Calculated properties

Compound; System; Method; Remark; σ of ε(+3/+2) − E_VBM over sites [eV]; σ of ε(+2/+1) − E_VBM over sites [eV]; σ of ε(+3/+1) − E_VBM over sites [eV]
gallium-oxygen glass (40 at.% Ga and 60 at.% O); Te substitutional on Ga (Te_{Ga}); HSE06; "this method failed its lab check; a learned potential made the glass"; 0.47; 0.36; 0.40